Computed values

Q: What does PBEsol give for BaPdBi2 [Cmcm, orthorhombic]?
A: The calculated bandgap is 0.00 eV.

Task: estimate the r2SCAN result for Nb4GeB2P [P-6m2, hexagonal].
Answer: mean interband ε″ (800–2500 nm) 26

Task: estimate the r2SCAN result for the Sn3W2O9(210) surface [P213, cubic].
Answer: E_surf 0.29 J m-2

Task: estimate the r2SCAN result for KZnBe3F9 [P-6c2, hexagonal].
Answer: C11 84.2 GPa, C12 33.6 GPa, C13 39.1 GPa, C33 86.6 GPa and C44 23.3 GPa

Task: estimate the r2SCAN + spin-orbit coupling result for Sr2NbO3N [Cmcm, orthorhombic] (remark: The undoped crystal's own electrons and holes change the coefficient by 10 μV/K or more up to 10¹⁸ per cm³ at 900 K, and the second set's often at heavier doping and lower temperature too. Those values hang on the gap, and on giving electrons and holes the same relaxation time. r2SCAN usually makes a gap too narrow. HSE06 gives these bands a gap of 1.52 eV).
Answer: intrinsic a-axis conductivity per unit relaxation time (σa/τ) at T = 600 K 3.6e-07 ×10¹⁸ per Ω m s, intrinsic a-axis conductivity per unit relaxation time (σa/τ) at T = 900 K 9.7e-06 ×10¹⁸ per Ω m s, σb/τ (undoped, 600 K) 0.0011 ×10¹⁸ per Ω m s, σb/τ (undoped, 900 K) 0.036 ×10¹⁸ per Ω m s, ratio of c-axis electrical conductivity to relaxation time at 600 K without doping 0.0023 ×10¹⁸ per Ω m s and ratio of c-axis electrical conductivity to relaxation time at 900 K without doping 0.078 ×10¹⁸ per Ω m s

Task: estimate the r2SCAN+rVV10 result for arsenic(V) oxide [C2/c, monoclinic].
Answer: G-modulus 38 GPa and E 94 GPa

Task: estimate the r2SCAN result for ordered Hf0.5Zr0.5Sn2 [Amm2, orthorhombic].
Answer: number of 5p electrons per tin atom in filled states 2.7 and EF-referenced center of mass of the occupied Sn 5p partial DOS -3.76 eV

Q: What does r2SCAN+U give for MgV2O2F6 [P1]?
A: The vibrational contribution to the free energy at 50 K is 64 meV per atom, the vibrational contribution to the free energy at 100 K is 62 meV per atom, the vibrational contribution to the free energy at 200 K is 52 meV per atom, the vibrational contribution to the free energy at 298 K is 35 meV per atom, the vibrational contribution to the free energy at 600 K is -55 meV per atom and the vibrational contribution to the free energy at 1000 K is -230 meV per atom.

Task: estimate the PET-OMat-S (machine-learned potential) result for RuFe3Ga4 [P4/mmm, tetragonal].
Answer: stiffness matrix element C44 61.74 GPa, ν_VRH 0.335, longitudinal sound speed in the polycrystalline material 4.560 km s⁻¹, aggregate shear-wave velocity VS 2.273 km s⁻¹ and Debye characteristic temperature from elastic data 323.7 K

Task: estimate the r2SCAN + spin-orbit coupling result for ordered PtCd0.5Zn0.5 [P4/mmm, tetragonal] (remark: The undoped crystal's own electrons and holes change the coefficient by 10 μV/K or more up to 10²¹ per cm³ at 300 K, up to 10²¹ at 600 K and up to 10²¹ at 900 K, and the second set's often at heavier doping and lower temperature too. Those values hang on the overlap, and on giving electrons and holes the same relaxation time).
Answer: intrinsic a-axis conductivity per unit relaxation time (σa/τ) at room temperature 840 ×10¹⁸ per Ω m s, intrinsic a-axis conductivity per unit relaxation time (σa/τ) at T = 600 K 850 ×10¹⁸ per Ω m s, intrinsic a-axis conductivity per unit relaxation time (σa/τ) at T = 900 K 850 ×10¹⁸ per Ω m s, ratio of c-axis electrical conductivity to relaxation time at room temperature without doping 1200 ×10¹⁸ per Ω m s, ratio of c-axis electrical conductivity to relaxation time at 600 K without doping 1200 ×10¹⁸ per Ω m s and ratio of c-axis electrical conductivity to relaxation time at 900 K without doping 1200 ×10¹⁸ per Ω m s

Q: What does r2SCAN give for Li2SmTmSe4 [P2/m, monoclinic] (remark: 4f levels left out)?
A: The energy above the convex hull is 5 meV per atom and the ρ_calc is 5.78 g/cm3.

Q: What does r2SCAN+rVV10 give for C16H12F3NO4 [P-1]?
A: The EFG tensor eigenvalue Vzz for N is 2.18 ×10²¹ V/m², the N quadrupolar asymmetry parameter ηQ is 0.07, the magnitude of e²qQ/h at the N site is 1.08 MHz and the highest zero-field quadrupole resonance frequency of the N nuclei is 0.826 MHz.

Q: What does r2SCAN give for Pd3VS4 [P-43m, cubic]?
A: The cell volume per atom is 22.6 Å3/atom.

Q: What does r2SCAN give for zinc metagermanate [C2/c, monoclinic]?
A: The C44 is 73.3 GPa, the C55 is 42.7 GPa, the C66 is 42.0 GPa, the C15 is 45.3 GPa, the C25 is 37.7 GPa and the C35 is 20.8 GPa.

Task: estimate the r2SCAN+D3(BJ)-ATM result for In2S3 [Cmc21].
Answer: harmonic average of the effective mass of holes over crystal directions 0.827 m_0

Q: What does r2SCAN shifted to the HSE06 gap + spin-orbit coupling give for Cs3Au2Br [P4/mmm, tetragonal]?
A: The n(0) is 2.19, the ε_inf is 4.81, the n at 589 nm is 2.47, the long-wavelength Δn is 0.040, the birefringence at a wavelength of 589 nm is 0.133 and the direct-transition absorption onset at α = 1 × 10⁴ cm⁻¹ is 2.30 eV.